Compound  Space group  Theory  Reflectance dip wavelength [nm]  Reflectance at the dip minimum [%]
Al1 Cu1 Pd1 Zn1  #99  r2SCAN  470  37